Mg2CoI6 (P-31m, No. 162) | r²SCAN+U+rVV10 | size of the spin moment per cobalt atom with spin-orbit interaction included: 2.64 Bohr magnetons
ScCo4Au (F-43m) | DFT (r2SCAN) | size of the spin moment per scandium atom with spin-orbit interaction included: 0.39 Bohr magnetons | size of the spin moment per cobalt atom with spin-orbit interaction included: 1.86 Bohr magnetons | total spin moment (SOC included): 6.29 μB per formula unit
CoNi6Pt (P-6m2, No. 187) | DFT (r2SCAN) | size of the spin moment per cobalt atom with spin-orbit interaction included: 2.13 Bohr magnetons | size of the spin moment per nickel atom with spin-orbit interaction included: 0.83 Bohr magnetons | size of the spin moment per platinum atom with spin-orbit interaction included: 0.39 Bohr magnetons | total spin moment (SOC included): 6.99 μB per formula unit
CaCu5-type ThFe5 | DFT (r2SCAN) | size of the spin moment per thorium atom with spin-orbit interaction included: 0.39 Bohr magnetons | size of the spin moment per iron atom with spin-orbit interaction included: 2.65 Bohr magnetons | total spin moment (SOC included): 11.58 μB per formula unit
MnSnF4 (P-1, No. 2) | r²SCAN+U | size of the spin moment per manganese atom with spin-orbit interaction included: 4.23 Bohr magnetons